Simulation summary

[HSE06] C3Si (Pmma, orthorhombic): cell volume (Z = 2) = 63.33 Å³
[r²SCAN] wurtzite CuI (P63mc, hexagonal): cell volume (4 atoms) = 109.3 Å³, volume per atom = 27.32 Å³
[vdW-DF3-opt2] Ca2CdCuGa6 (C222, orthorhombic): cell volume (Z = 2) = 388.1 Å³, volume per atom = 19.41 Å³
[PBE+U] Sr2SmFeO5 (Cmc21, orthorhombic): cell volume = 599.4 Å³, number of formula units Z = 4
[GGA-PBE] HfW2Be3 (P6/mmm, hexagonal): cell volume = 85.32 Å³, number of atoms in the cell = 6
[r²SCAN] rock-salt ZrN (Fm-3m, cubic): cell volume (Z = 4) = 96.57 Å³
[GFN1-xTB (tight binding)] TiS2 (P-3m1, trigonal) (remark: doubtful: it relaxed to a cell whose proportions differ from the given one's by over 8%): cell volume (3 atoms) = 51.96 Å³
[PET-MAD-S 1.6 (machine-learned potential)] Al3PBi2 (P4/mmm, tetragonal): cell volume (6 atoms) = 127.9 Å³
[PET-OMAD-S (machine-learned potential)] Ge4Si3C (Pm): cell volume (8 atoms) = 147.2 Å³
[GGA-PBE] Ru3Cu2 (P-3m1, trigonal): cell volume (5 atoms) = 71.54 Å³, volume per atom = 14.31 Å³
[HSE06] In2W3O12 (Pbcn): cell volume = 1297 Å³, number of formula units Z = 4
[r²SCAN] MnNi3Si8 (Pm-3m, cubic): cell volume (12 atoms) = 156.2 Å³